Simulation summary

formula & space group & method & remark & result \\
\hline
BiOI on PbI2 & - & r2SCAN+rVV10 with HSE06 band edges & this method failed a lab check: barrier for holes & hole barrier from the lower sheet into the upper -0.0179 eV \\
β-Li2SO4 & P2_1/c & DFT (r2SCAN) & - & rms displacement at 298 K (O, a) 0.121 Å; rms displacement at 298 K (O, b) 0.122 Å; rms displacement at 298 K (O, c) 0.124 Å \\
InRhBr6 (indium rhodium bromide) & C2 & r2SCAN+rVV10 & - & band centre from the valence band top (filled shells, Br 4p) -2.29 eV \\
TaAs (101)/CaSnF6 (01-12) junction & - & r2SCAN+rVV10 & - & shortest distance across 2.15 Å; interface dipole 0.05 eV \\